DFT results

Task: estimate the r2SCAN meta-GGA result for tetragonal PdRhV₂ in P4/mmm.
Answer: real part of the dielectric function at 633 nm -7.0 and optical dielectric constant (imaginary part, 633 nm) 37

Q: What does HSE06 hybrid DFT give for substitutional Bi complexed with a lattice vacancy in diamond-cubic germanium in Fd3̄m?
A: The charge-state transition level (0/−) referenced to the VBM is 0.19 eV, the charge-state transition level (0/−) under the CBM is 0.55 eV, the charge-state transition level (−/2−) referenced to the VBM is 0.36 eV, the charge-state transition level (−/2−) under the CBM is 0.39 eV, the charge-state transition level (2−/3−) referenced to the VBM is 0.57 eV and the charge-state transition level (2−/3−) under the CBM is 0.18 eV.

Q: What does HSE06 hybrid DFT give for orthorhombic Co₂NbRu₂Ti in Imm2 ((010) biaxial strain, ε∥ = +2.25%, ε⊥ = 0)?
A: The density of states within about 0.2 eV of the Fermi energy is 0.859 states/eV per atom, the strain energy per atom is 22.01 meV/atom and the avg. in-plane stress (+ = tension) is 10.76 GPa.

Task: estimate the r2SCAN meta-GGA result for tetragonal PdPtTi₂ in P4/mmm.
Answer: bulk modulus B 187 GPa

Q: What does r2SCAN meta-GGA give for orthorhombic RuTa₁₄Ti in Cmmm?
A: The 3d-projected local density of states at the Fermi level per eV per titanium atom is 1.58, the 5d-projected local density of states at the Fermi level per eV per tantalum atom is 0.92 and the 4d-projected local density of states at the Fermi level per eV per ruthenium atom is 0.36.

Q: What does r2SCAN+rVV10 give for monoclinic NaS₂Se in C2/c?
A: The shortest Se–S distance is 2.15 Å and the shortest Na–S distance is 2.84 Å.

Q: What does r2SCAN with HSE06 band edges give for O substituting for F in rhombohedral CaFNSr in R3m (remark: further charges may be stable)?
A: The zero-phonon line for electron capture in charge state 0 is 2.19 eV, the lattice relaxation energy for electron capture by the 0 charge state is 0.52 eV, the mean energy of the phonons coupled to electron capture by a center of charge 0 is 42 meV, the lower-bound estimate of the Huang–Rhys parameter S for electron trapping in charge state 0 is 12.3, the classical CC-diagram barrier to nonradiative electron trapping by a defect of charge 0 is 1.33 eV and the luminescence band maximum for radiative capture of an electron by the defect with charge 0 is 1.67 eV.

Task: estimate the r2SCAN meta-GGA result for cubic CrRh₃ in Pm3̄m (remark: without LO-TO splitting).
Answer: highest Γ-point phonon frequency 233 cm^-1